According to r2SCAN+U, Y2Co(SO4)2(TeO3)2 (space group P-1) has a constant-volume heat capacity (Cv, 50 K) of 71 J/(mol K), a constant-volume heat capacity (Cv, 100 K) of 174 J/(mol K), a constant-volume heat capacity (Cv, 200 K) of 298 J/(mol K), a constant-volume heat capacity (Cv, 298 K) of 370 J/(mol K), a constant-volume heat capacity (Cv, 600 K) of 464 J/(mol K) and a constant-volume heat capacity (Cv, 1000 K) of 500 J/(mol K). At the r2SCAN+U level, monoclinic Ni3PtO2(BO3)2 (space group No. 12) shows a constant-volume heat capacity (Cv, 50 K) of 21 J/(mol K), a constant-volume heat capacity (Cv, 100 K) of 78 J/(mol K), a constant-volume heat capacity (Cv, 200 K) of 174 J/(mol K), a constant-volume heat capacity (Cv, 298 K) of 230 J/(mol K), a constant-volume heat capacity (Cv, 600 K) of 304 J/(mol K) and a constant-volume heat capacity (Cv, 1000 K) of 330 J/(mol K). According to r2SCAN+U, monoclinic MgFeCr4O8 (space group No. 8) has a constant-volume heat capacity (Cv, 50 K) of 18 J/(mol K), a constant-volume heat capacity (Cv, 100 K) of 70 J/(mol K), a constant-volume heat capacity (Cv, 200 K) of 183 J/(mol K), a constant-volume heat capacity (Cv, 298 K) of 251 J/(mol K), a constant-volume heat capacity (Cv, 600 K) of 319 J/(mol K) and a constant-volume heat capacity (Cv, 1000 K) of 337 J/(mol K). At the r²SCAN level, YMoB4 (space group Pbam) shows a constant-volume heat capacity (Cv, 50 K) of 6.6 J/(mol K), a constant-volume heat capacity (Cv, 100 K) of 28.2 J/(mol K), a constant-volume heat capacity (Cv, 200 K) of 68.4 J/(mol K), a constant-volume heat capacity (Cv, 298 K) of 97.2 J/(mol K), a constant-volume heat capacity (Cv, 600 K) of 132.0 J/(mol K) and a constant-volume heat capacity (Cv, 1000 K) of 142.8 J/(mol K). According to r²SCAN, orthorhombic Gd3OsO7 (space group No. 38) has a constant-volume heat capacity (Cv, 50 K) of 47 J/(mol K), a constant-volume heat capacity (Cv, 100 K) of 104 J/(mol K), a constant-volume heat capacity (Cv, 200 K) of 182 J/(mol K), a constant-volume heat capacity (Cv, 298 K) of 220 J/(mol K), a constant-volume heat capacity (Cv, 600 K) of 257 J/(mol K) and a constant-volume heat capacity (Cv, 1000 K) of 268 J/(mol K). According to r²SCAN, rhombohedral Ag6RuF12 (space group No. 148) has a constant-volume heat capacity (Cv, 50 K) of 162 J/(mol K), a constant-volume heat capacity (Cv, 100 K) of 281 J/(mol K), a constant-volume heat capacity (Cv, 200 K) of 388 J/(mol K), a constant-volume heat capacity (Cv, 298 K) of 428 J/(mol K), a constant-volume heat capacity (Cv, 600 K) of 460 J/(mol K) and a constant-volume heat capacity (Cv, 1000 K) of 469 J/(mol K). According to r²SCAN, orthorhombic IrS2 (space group No. 62) has a constant-volume heat capacity (Cv, 50 K) of 9.3 J/(mol K), a constant-volume heat capacity (Cv, 100 K) of 27.6 J/(mol K), a constant-volume heat capacity (Cv, 200 K) of 53.7 J/(mol K), a constant-volume heat capacity (Cv, 298 K) of 63.6 J/(mol K), a constant-volume heat capacity (Cv, 600 K) of 71.7 J/(mol K) and a constant-volume heat capacity (Cv, 1000 K) of 73.8 J/(mol K). Experimentally, it has a heat capacity of 65.9 J/(mol K) (298.15 K). At the r2SCAN+U level, triclinic ZnFe(CO3)2 (space group No. 2) shows a constant-volume heat capacity (Cv, 50 K) of 20 J/(mol K), a constant-volume heat capacity (Cv, 100 K) of 68 J/(mol K), a constant-volume heat capacity (Cv, 200 K) of 124 J/(mol K), a constant-volume heat capacity (Cv, 298 K) of 155 J/(mol K), a constant-volume heat capacity (Cv, 600 K) of 206 J/(mol K) and a constant-volume heat capacity (Cv, 1000 K) of 230 J/(mol K). At the r2SCAN+U level, trigonal BaNi(PO4)2 (space group No. 147) shows a constant-volume heat capacity (Cv, 50 K) of 30 J/(mol K), a constant-volume heat capacity (Cv, 100 K) of 78 J/(mol K), a constant-volume heat capacity (Cv, 200 K) of 151 J/(mol K), a constant-volume heat capacity (Cv, 298 K) of 197 J/(mol K), a constant-volume heat capacity (Cv, 600 K) of 260 J/(mol K) and a constant-volume heat capacity (Cv, 1000 K) of 283 J/(mol K). At the r2SCAN+U level, hexagonal MnInO3 (space group No. 185) shows a constant-volume heat capacity (Cv, 50 K) of 13.5 J/(mol K), a constant-volume heat capacity (Cv, 100 K) of 37.5 J/(mol K), a constant-volume heat capacity (Cv, 200 K) of 76.5 J/(mol K), a constant-volume heat capacity (Cv, 298 K) of 97.0 J/(mol K), a constant-volume heat capacity (Cv, 600 K) of 116.5 J/(mol K) and a constant-volume heat capacity (Cv, 1000 K) of 121.5 J/(mol K). At the r2SCAN+U level, γ-CoV2O6 (space group P-1) shows a constant-volume heat capacity (Cv, 50 K) of 18.0 J/(mol K), a constant-volume heat capacity (Cv, 100 K) of 62.1 J/(mol K), a constant-volume heat capacity (Cv, 200 K) of 127.8 J/(mol K), a constant-volume heat capacity (Cv, 298 K) of 162.9 J/(mol K), a constant-volume heat capacity (Cv, 600 K) of 203.4 J/(mol K) and a constant-volume heat capacity (Cv, 1000 K) of 216.0 J/(mol K). At the r2SCAN+rVV10 level, Mg2Cd3TeS4 (space group I-4m2) shows a constant-volume heat capacity (Cv, 50 K) of 77 J/(mol K), a constant-volume heat capacity (Cv, 100 K) of 144 J/(mol K), a constant-volume heat capacity (Cv, 200 K) of 208 J/(mol K), a constant-volume heat capacity (Cv, 298 K) of 229 J/(mol K), a constant-volume heat capacity (Cv, 600 K) of 244 J/(mol K) and a constant-volume heat capacity (Cv, 1000 K) of 247 J/(mol K).